First-principles data

Sr3Ge2As4 (P21/c); r2SCAN+rVV10; wavenumber of the lowest optical phonon at the Γ point 39 cm^-1; highest Γ-point phonon frequency including LO–TO splitting 281 cm^-1; max. principal static dielectric constant εs 17.0
RuTiYO6 (P312); DFT (r2SCAN); wavenumber of the lowest optical phonon at the Γ point 80 cm^-1